At the DFT (r2SCAN) level, La₂VCrO₆ [P2₁/c] shows a net magnetic moment of 1.0 μB per formula unit.
According to r²SCAN+D3(BJ), CoSi₄O₁₀ [P4/ncc] (remark: another spin order may be lower) has a net magnetic moment of 3.0 μB per formula unit.
According to DFT (r2SCAN), 1T-vanadium(IV) sulfide [P3̄m1] (remark: the magnetic order is undecided) has a net magnetic moment of 1.00 μB per formula unit.
At the DFT (r2SCAN) level, LuNi₂Bi [F4̄3m] shows a net magnetic moment of 0.00 μB per formula unit.
According to BLYP, Co2Pt2Ni5 [C2/m] has a net magnetic moment of 7.44 μB per formula unit.
At the DFT (r2SCAN) level, Li₄MnSc₃S₈ [R3̄m] shows a net magnetic moment of 4.0 μB per formula unit.
According to vdW-DF2, VAu₂ [Cmcm] (remark: other calculations of this phase find no net moment) has a net magnetic moment of 1.92 μB per formula unit.
According to DFT (r2SCAN), Ni₅Te₄ [I4/m] has a net magnetic moment of 0.00 μB per formula unit.
At the DFT (r2SCAN) level, ZnAl₃ [Pm3̄m] shows a net magnetic moment of 0.00 μB per formula unit.
At the DFT (r2SCAN) level, YIn2N3 [Cmc21] shows a net magnetic moment of 0.00 μB per formula unit.
At the r²SCAN+rVV10 level, KTlO [C2/m] shows a net magnetic moment of 0.00 μB per formula unit.
According to DFT-PBE, V₂TaNbO₈ [C2/m] (remark: another spin order may be lower) has a net magnetic moment of 3.93 μB per formula unit.
According to r²SCAN+U, Ca₁₂Fe₄GaAl₃Zr₈Si₄O₄₈ [C2] has a net magnetic moment of 0.00 μB per formula unit.
At the DFT (r2SCAN) level, BaHgGe2Se6 [P1] shows a net magnetic moment of 0.00 μB per formula unit.
According to r²SCAN+U, Cu₂₀Fe₂O₁₃ [R3̄m] has a net magnetic moment of 0.00 μB per formula unit.
According to r²SCAN+rVV10, bismuth orthoniobate [I4₁/amd] has a net magnetic moment of 0.00 μB per formula unit.